Crystal; Space group; Functional; Magnetic moment [μB per formula unit]
Al₁₀Cu₁₀Te₃S₁₇; Pm; SCAN; 0.00